DFT results

CaLaPt10Sb2 in R-3
functional: r2SCAN
mean interband ε″ (800–2500 nm): 44

Mg₃PtAg₂ in P-3m1, no. 164
functional: r2SCAN
mean interband ε″ (800–2500 nm): 28

La₂SiP₄ in P2₁/m, no. 11
functional: r2SCAN
mean interband ε″ (800–2500 nm): 5.5

Ca2Zn4Ga3Si in P-4m2
functional: r2SCAN
mean interband ε″ (800–2500 nm): 21

Ba3Zn3Ge2 in Cmcm
functional: r2SCAN
mean interband ε″ (800–2500 nm): 19

Ca3Ga3Si in C2/m
functional: r2SCAN
mean interband ε″ (800–2500 nm): 25

Zr₃PdPt₂ZnGa₂ in Amm2, no. 38
functional: r2SCAN
mean interband ε″ (800–2500 nm): 24

La₂InGa₂ in P4/mbm, no. 127
functional: r2SCAN
mean interband ε″ (800–2500 nm): 36